DFT results

- SnGeSb2Se2Te3 (Cm): GGA-PBEsol cell volume V (18 atoms) 527.8 Å³
- GaCsH4 (F-43m, no. 216): MACE-MPA-0 (machine-learned potential) cell volume V 476.9 Å³, number of atoms in the cell 24